When EuCuScSeS2 [Cmcm] is calculated with r2SCAN, the mean electron mass is 1.10 m_e. We ran r2SCAN+rVV10 on K2NpTe3 [C2/m] and found that its mean electron mass is 14.00 m_e. When SnCd3Te4 [I-42m] is calculated with r2SCAN (remark: doubtful), the mean electron mass is 0.27 m_e. When BaCa3S4 [Cmmm] is calculated with HSE06 (remark: doubtful), the mean electron mass is 0.42 m_e. We ran r2SCAN on AgTeO4 [P-1] and found that its mean electron mass is 3.60 m_e. We ran r2SCAN on NaLiReCl6 [P-31c] and found that its mean electron mass is 11.00 m_e. When Li2BaAsH [Cmcm] is calculated with r2SCAN, the mean electron mass is 0.47 m_e. We ran r2SCAN on SrZrV2O8 [P-3m1] and found that its mean electron mass is 1.17 m_e. We ran r2SCAN on an atomically thin sheet of Ge2Bi2Se5 (-0.5% biaxial strain in its plane) and found that its mean electron mass is 0.13 m_e. We ran r2SCAN on Na2LiHgF6 [P1] and found that its mean electron mass is 18.00 m_e. When BaEu2ZnO5 [Pnma] is calculated with r2SCAN, the mean electron mass is 10.00 m_e. When La3AsS5Br2 [Cc] is calculated with r2SCAN+rVV10, the mean electron mass is 2.20 m_e. We ran r2SCAN+D3(BJ) on C16H16N2S4 [P-1] (remark: doubtful) and found that its mean electron mass is 3.89 m_e. We ran r2SCAN+D3(BJ) on Cd2AlPO2 [Cmc21] and found that its mean electron mass is 0.17 m_e. When LaHgPO [P4/nmm] is calculated with r2SCAN+rVV10, the mean electron mass is 0.24 m_e. We ran r2SCAN on SmTiO3Cl [C2/m] and found that its mean electron mass is 6.80 m_e.